DFT (r2SCAN) run on AuRhF6 [R-3] finished: magnetisation = 0.22 T
DFT (r2SCAN) run on Sc4O [Pm-3m] finished: magnetisation = 0.42 T, spin polarisation at Fermi level = -7 %
DFT (r2SCAN) run on Eu3Ir2H12 [P-3m1] finished: magnetisation = 1.29 T
r²SCAN+rVV10 run on K2Cu(C2O4)2·4H2O [P21/c] finished: magnetisation = 0.041 T
r²SCAN+U run on PbMo(BO3)2 [R-3] finished: magnetisation = 0.19 T
DFT (r2SCAN) run on Sc9Mg3O2 [P-3m1] finished: magnetisation = 0.024 T, spin polarisation at Fermi level = 12 %
r²SCAN+rVV10 run on K3YNp2S6 [C2/m] finished: magnetisation = 0.29 T
r²SCAN+U run on NiInGaF6 [P312] finished: magnetisation = 0.16 T